First-principles data

MgRu₂Si in Fm3̄m by r2SCAN → conventional cell volume (16 atoms) 210.4 Å³
inverse spinel NiFe₂O₄ in P4₁22 by r2SCAN+U → conventional cell volume 291.8 Å³, number of atoms in the cell 28, volume per atom 10.42 Å³
Cs₃RbS₂ in P4̄m2 by optB88-vdW → conventional cell volume 257.2 Å³, number of formula units Z 1
SbFeO3 in R3m by LDA → conventional cell volume (hexagonal axes) 168.0 Å³, number of formula units Z 3
NbMoCr₂C₂ in P4mm by SevenNet-0 (machine-learned potential) → conventional cell volume 66.66 Å³, number of formula units Z 1
LaGa₂Sb in P4/mmm by SevenNet-l3i5 (machine-learned potential) → conventional cell volume 98.62 Å³, number of atoms in the cell 4
Pb₄Zr₂HfTiO₁₂ in Amm2 by MACE-MPA-0 (machine-learned potential) → conventional cell volume 585.0 Å³, number of atoms in the cell 40, volume per atom 14.62 Å³
Cs₂FeGaS₄ in C2/m by r2SCAN → conventional cell volume (Z = 4) 987.5 Å³, volume per atom 30.86 Å³
Sc₃Zr₂N₄ in C2/m by r2SCAN → conventional cell volume (Z = 2) 235.1 Å³, volume per atom 13.06 Å³
CoF₄ in I4₁/a by r2SCAN+U → conventional cell volume 496.4 Å³, number of formula units Z 8
Ge₆S₅Te in C2/m by r2SCAN → conventional cell volume (Z = 2) 513.8 Å³
α-As₂Te₃ by PBE → conventional cell volume (Z = 4) 617.0 Å³
SrAgAsS₃ in P2₁3 by r2SCAN → conventional cell volume 686.6 Å³, number of formula units Z 4, volume per atom 28.61 Å³
PdAl2F5 in P4/mmm by r2SCAN → conventional cell volume 141.0 Å³, number of atoms in the cell 8
NbTa3O8 in P2/m by SevenNet-0 (machine-learned potential) → conventional cell volume (12 atoms) 144.7 Å³, volume per atom 12.06 Å³
Tl₂Zn₃Se₄ in Amm2 by r2SCAN+rVV10 → conventional cell volume 457.6 Å³, number of formula units Z 2
Pb₂SrF₆ in I4/mmm by r2SCAN+rVV10 → conventional cell volume 307.9 Å³, number of formula units Z 2
ZrTa₂W₃ in P2/m by HSE06 → conventional cell volume 103.8 Å³, number of atoms in the cell 6, volume per atom 17.30 Å³
PbSiAs2 in R3m by PBE+D3(BJ) → conventional cell volume (hexagonal axes) 337.1 Å³, number of formula units Z 3
Nb₆Mo₃O₁₈(SeO₃)₄(SeO₄)₂ in Cm by HSE06+D3 → conventional cell volume 1481 Å³, number of atoms in the cell 106
Sn₃SSe₂ in P3̄m1 by LDA → conventional cell volume (6 atoms) 134.6 Å³
Cs₂(NO₃)Br in Imm2 by rev-vdW-DF2 → conventional cell volume 345.7 Å³, number of formula units Z 2, volume per atom 24.69 Å³
Ag3CrF6 in C2/c by r2SCAN → conventional cell volume 541.6 Å³, number of atoms in the cell 40
SrCaCu₂ in P6₃mc by r2SCAN → conventional cell volume 230.5 Å³, number of formula units Z 2, volume per atom 28.81 Å³